Calculations on BaBi2Nb2O9 (space group I4/mmm) with r2SCAN+SOC yield a undoped conductivity over relaxation time (a, 900 K) of 0.00015 ×10¹⁸ per Ω m s. Calculations on GaInPAs (space group P3m1, no. 156) (-0.8% equibiaxial strain in (10-10)) with DFT (r2SCAN) yield a volume of 24.0 Å³/atom. With r2SCAN+rVV10, we obtain for C36H16F10O2 (space group P-1) an electrons per atom (filled shells, F 2p) of 5.1 and a band centre from the valence band top (filled shells, F 2p) of -6.37 eV. With r2SCAN+rVV10, we obtain for Mn2Au(001) [I4/mmm] on a Ca3Ti2O7(100) [Cmc21] substrate a shortest distance across of 1.93 Å and an interface dipole of 2.32 eV. With DFT (r2SCAN), we obtain for ZrPd6Pt2 (space group C2/m) a states at Fermi level with spin-orbit coupling of 0.88 per eV per atom. With DFT (r2SCAN), we obtain for Mg5Au4Al4 (space group I4/m) a bulk modulus of 84 GPa. With hybrid DFT (HSE06), we obtain for the (001) surface of InBiS3 (space group Pnma, no. 62) (outermost layer S, subsurface Bi, from the bulk band edges) a surface ionization energy of 6.46 eV. Calculations on the (011) surface of V4MnCoO12 (space group P1, no. 1) (outermost layer 4 O, subsurface 2 V and 2 O, from the bulk band edges) with r2SCAN+U yield a surface electron affinity of 6.07 eV. With DFT (r2SCAN), we obtain for MnCo3 (space group I4/mmm) a field gradient Vzz (Mn) of 0.71 ×10²¹ V/m², a field gradient's asymmetry (Mn) of 0.00, a quadrupole coupling size (Mn) of 5.66 MHz and a highest NQR line (Mn) of 1.70 MHz. Calculations on KSCN (space group Pbcm) with DFT (r2SCAN) yield a highest phonon frequency of 2099 cm-1, a highest longitudinal phonon frequency at gamma of 2099 cm-1, a mean phonon frequency of 396 cm-1, a Debye temperature of the mean phonon frequency of 760 K, a widest phonon gap of 1279 cm-1 and a zero point energy of 73.6 meV/atom. With HSE06+SOC, we obtain for conduction electrons in Dion–Jacobson Nb3Sr2RbO10 a Seebeck coefficient at 900 K (doping 1e+18 per cm³) of -526 μV/K, a Seebeck coefficient at 900 K (doping 1e+19 per cm³) of -328 μV/K and a Seebeck coefficient at 900 K (doping 1e+20 per cm³) of -134 μV/K. Calculations on In11GdGe6Te35Se (space group P1, no. 1) with r2SCAN+rVV10 yield a density of 5.28 g/cm³, an energy above competing phases of 127 meV/atom and a cohesive energy of 2.96 eV/atom.